Computed values

At the r²SCAN+U level, CsV2O5 [Ama2] shows a largest local moment of 0.65 μ_B, a saturation magnetization of 0.00 T and an energy advantage of parallel spin alignment over the best alternative arrangement of -7 meV per magnetic atom.
According to r²SCAN+U, O7TcV2 [Cmmm, No. 65] has a largest local moment of 0.94 μ_B, a saturation magnetization of 0.00 T and an energy advantage of parallel spin alignment over the best alternative arrangement of -114 meV per magnetic atom.